compound & symmetry & theory & lowest zone-center optical phonon frequency (negative if imaginary) [cm-1] & Tr(κ$_L$)/3 at room temperature [W/m-K] & κ$_{ph}$(300 K) perpendicular to the c axis [W/m-K] & c-axis κ$_{lat}$ at room temperature [W/m-K] & direction-averaged lattice contribution to the thermal conductivity at room temperature with every element isotopically pure [W/m-K] \\
\hline
In1 N2 Sc1 & I4$_1$/amd & PET-OMAD-S+D3(BJ) (machine-learned potential) & 148.4 & 10.87 & 11.26 & 10.09 & 10.88 \\